First-principles data

[DFT-r2SCAN] Ba2NbO6Ru (Fm-3m, cubic): E_form = -2.69 eV atom⁻¹
[r2SCAN+rVV10] Br3K4O2 (C2/c, monoclinic): magnetization M = 0.11 Bohr magnetons per atom
[r2SCAN with spin–orbit coupling] Pt3S8Ta2 (Pbam, orthorhombic), hole carriers (remark: The undoped crystal's own electrons and holes change the coefficient by 10 μV/K or more up to 10¹⁸ per cm³ at 600 K and up to 10¹⁹ at 900 K, and the second set's often at heavier doping and lower temperature too. Those values, of which some even have their sign reversed, hang on the gap, and on giving electrons and holes the same relaxation time. r2SCAN usually makes a gap too narrow): Seebeck coefficient at 300 K and a carrier concentration of 1e+18 cm⁻³ = 553 μV/K, Seebeck coefficient at 300 K and a carrier concentration of 1e+19 cm⁻³ = 355 μV/K, Seebeck coefficient at 300 K and a carrier concentration of 1e+20 cm⁻³ = 159 μV/K, Seebeck coefficient at 300 K and a carrier concentration of 1e+21 cm⁻³ = 37 μV/K
[DFT-r2SCAN] NiSbP (P213): theoretical band gap = 0.00 eV
[r2SCAN+rVV10] C10H6Br2Cl2CuF2N2 (P2_1/c, monoclinic): principal EFG component V_zz at the Cl site = 13.9 ×10²¹ V/m², asymmetry parameter of the electric field gradient at Cl = 0.29, magnitude of C_Q(Cl) = 27.5 MHz, highest ν_NQR(Cl) = 14.0 MHz, principal EFG component V_zz at the F site = 28.0 ×10²¹ V/m², asymmetry parameter of the electric field gradient at F = 0.17
[DFT-r2SCAN] AuCr2HS4 (P-6m2, hexagonal): max. atomic-sphere spin moment m_s = 2.75 Bohr magnetons, mean spin splitting ⟨ΔE_s⟩ of the filled bands (topmost 1 eV) = 0.010 eV, average spin splitting in the lowest 1 eV of unoccupied states = 0.028 eV, altermagnetic stabilisation energy, min E_other − min E_AM = 2.7 meV per magnetic atom
[r2SCAN with spin–orbit coupling] Cu3Se2TaTe2 (Cmm2, orthorhombic), hole carriers: Seebeck coefficient at 900 K and a carrier concentration of 1e+18 cm⁻³ = 621 μV/K, Seebeck coefficient at 900 K and a carrier concentration of 1e+19 cm⁻³ = 429 μV/K, Seebeck coefficient at 900 K and a carrier concentration of 1e+20 cm⁻³ = 254 μV/K, Seebeck coefficient at 900 K and a carrier concentration of 1e+21 cm⁻³ = 141 μV/K
[r2SCAN with spin–orbit coupling] SbTe (P-3m1, trigonal), electrons in the conduction band (remark: The undoped crystal's own electrons and holes change the coefficient by 10 μV/K or more up to 10¹⁹ per cm³ at 300 K, up to 10²⁰ at 600 K and up to 10²⁰ at 900 K, and the second set's often at heavier doping and lower temperature too. Those values, of which some even have their sign reversed, hang on the overlap, and on giving electrons and holes the same relaxation time. r2SCAN can close a real gap. HSE06 gives these bands no gap): Seebeck coefficient at 900 K and a carrier concentration of 1e+21 cm⁻³ = -97 μV/K
[DFT (LDA)] BaO3 (Aea2, orthorhombic): E_form = -1.68 eV atom⁻¹
[DSH] CaO3Pd (P6_322, hexagonal): theoretical widest band gap in the vicinity of the Fermi level = 4.618 eV, theoretical energy gap between occupied and unoccupied states = 4.618 eV
[DD-RSH-CAM with spin-orbit coupling] NbO6TiY (P2_1/c, monoclinic): theoretical DD-RSH-CAM E_g(min. direct) − E_g(fundamental) = 0.01 eV
[DFT-r2SCAN] Dy2ReC2 (Pnma): ρλ product along the least favorable axis = 32.7 ×10⁻¹⁶ Ω m²